Task: estimate the DFT (r2SCAN) result for BaAu2Si [Pm].
Answer: plasma frequency ωp 2.89 eV, rms electron group velocity at EF 6.42 ×10⁵ m/s, product of electrical resistivity ρ and carrier mean free path λ 43.9 ×10⁻¹⁶ Ω m², lowest plasma frequency ωp 1.03 eV, highest plasma frequency ωp in any direction 3.88 eV and product of resistivity and electron mean free path along the most favourable axis 28.3 ×10⁻¹⁶ Ω m²

Task: estimate the DFT (r2SCAN) result for NiPt2Te4 [C2/m].
Answer: plasma frequency ωp 3.75 eV, rms electron group velocity at EF 5.24 ×10⁵ m/s, product of electrical resistivity ρ and carrier mean free path λ 20.0 ×10⁻¹⁶ Ω m², lowest plasma frequency ωp 3.47 eV, highest plasma frequency ωp in any direction 4.15 eV and product of resistivity and electron mean free path along the most favourable axis 16.3 ×10⁻¹⁶ Ω m²